Computed values

Compound	Symmetry	Functional	Unscreened plasma frequency [eV]	Root mean square (RMS) electron velocity on the Fermi surface [×10⁵ m/s]	ρλ [×10⁻¹⁶ Ω m²]	Minimum plasma energy ħω_p [eV]	Maximum Drude plasma frequency [eV]	Resistivity–mean free path product along the best axis [×10⁻¹⁶ Ω m²]
LaAg$_4$Ga$_2$	No. 65	DFT-r2SCAN	5.01	6.55	13.8	4.86	5.29	13.2
Zr2Pd4Al3	C2/m	DFT-r2SCAN	3.08	3.61	20.1	2.86	3.27	17.3
Y6SiAs2Te3	C2/m	r2SCAN+rVV10	3.71	6.64	24.8	3.04	4.07	20.8
Sc$_2$ZrAu$_6$	No. 12	DFT-r2SCAN	2.90	4.19	26.7	2.34	3.28	22.0
Fe4Ir2GaSi	P-4m2	DFT-r2SCAN	4.83	4.62	11.5	4.75	4.87	11.2
Ni$_3$ZnGa$_3$	No. 166	DFT-r2SCAN	6.51	6.68	8.15	6.43	6.67	7.77
Ni3Sn-type ZrNi$_3$	-	DFT-r2SCAN	2.44	2.67	30.8	2.15	2.92	17.7
SnTaS$_3$	No. 62	r2SCAN+rVV10	2.28	3.36	35.3	0.91	3.64	14.6
NdRu2Si2	I4/mmm, no. 139	DFT-r2SCAN	4.74	6.04	14.1	4.01	5.94	9.65
Sr2ScS3	P-3m1	DFT-r2SCAN	2.86	4.81	29.7	1.29	3.38	21.4
Nb2Ga3Al3	P-4m2	DFT-r2SCAN	1.58	3.15	69.9	1.06	2.30	34.5
In$_6$SnBi$_2$	No. 12	r2SCAN+rVV10	5.94	9.04	13.6	5.11	6.41	12.0
MgZr$_5$Rh$_6$	No. 71	DFT-r2SCAN	3.93	3.84	13.1	3.13	4.61	10.1
Ca$_3$Ni$_2$Sn$_7$	No. 65	DFT-r2SCAN	4.39	6.05	16.5	2.85	5.10	12.6
Zr$_4$Zn$_2$S	No. 12	DFT-r2SCAN	3.04	2.76	15.8	2.62	3.50	12.4
Sr$_2$Au$_4$GeSi$_3$	No. 115	DFT-r2SCAN	5.03	7.44	15.2	4.09	5.43	12.9
Y$_4$PtInGe$_4$	No. 12	DFT-r2SCAN	2.07	3.07	38.7	1.97	2.22	34.6
Ce$_3$Th$_3$O$_{11}$	No. 6	r2SCAN+U	0.30	0.25	223	0.05	0.51	82.6
TaMo$_3$BeB$_3$	No. 38	DFT-r2SCAN	5.26	5.19	10.0	4.71	5.64	8.36
MgPd$_6$Bi	No. 123	DFT-r2SCAN	3.87	4.05	16.2	3.81	3.90	15.6
ScRh2Zn	P4/mmm	DFT-r2SCAN	5.08	6.65	13.2	4.75	5.69	10.6
Ti3NbZn2	Cmmm	DFT-r2SCAN	2.25	1.80	18.9	2.12	2.40	16.8
La3ScIn12	P4/mmm	DFT-r2SCAN	5.03	6.82	14.6	4.93	5.08	14.3
Y$_3$PdPt	No. 2	DFT-r2SCAN	2.75	2.93	20.5	2.41	2.99	17.5